Calculated properties

Zn₀.₅Fe₀.₅Ta₂O₆ [No. 136], chemically disordered alloy by r²SCAN+U → mean absolute spin magnetic moment within Fe atomic spheres 3.48 μ_B
Mn₀.₂₅V₁.₇₅O₅ [No. 59], chemically disordered alloy by r²SCAN+rVV10 → mean absolute spin magnetic moment within Mn atomic spheres 1.54 μ_B
Ga₀.₅Fe₁.₅O₃ [No. 167], chemically disordered alloy by r²SCAN+U → mean absolute spin magnetic moment within Fe atomic spheres 3.90 μ_B, mean absolute spin magnetic moment within O atomic spheres 0.06 μ_B